Cu2ZrAs2 (P-3m1, #164) by r2SCAN → cell volume 85.72 Å³, number of formula units Z 1
NiAuSn8 (C222, #21) by r2SCAN → unit cell volume 480.0 Å³, number of atoms in the cell 20
CsZnP (P-6m2) by r2SCAN+rVV10 → unit-cell volume 82.98 Å³, number of atoms in the cell 3
SmBe2ScS5 (Cm, #8) by r2SCAN+rVV10 → unit cell volume (Z = 16) 2608 Å³
Cd3SSe2 (Cm, #8) by PBEsol → unit-cell volume 649.4 Å³, number of atoms in the cell 24
PtPd2NiGe4 (Pm, #6) by PBE → unit-cell volume (8 atoms) 128.0 Å³, volume per atom 16.00 Å³
CaAg2ZrTe4 (Cmm2, #35) by SevenNet-l3i5 (machine-learned potential) → cell volume 466.1 Å³, number of atoms in the cell 16, volume per atom 29.13 Å³
Ga3SiCN3 (P3m1, #156) by r2SCAN+rVV10 → unit cell volume 88.00 Å³, number of formula units Z 1
tetradymite-type Bi2Te2Se (R-3m, #166) by PET-MAD-S 1.6+D3(BJ) (machine-learned potential) → cell volume V (hexagonal axes) 488.8 Å³, number of formula units Z 3
natisite-type Na2TiGeO5 by r2SCAN → cell volume (18 atoms) 226.8 Å³
WZ AlAs by PBEsol (remark: doubtful) → conventional cell volume 91.84 Å³, number of atoms in the cell 4
Y4PSb3 (Cmmm, #65) by PET-OMat-S (machine-learned potential) → volume of the unit cell 448.1 Å³, number of formula units Z 2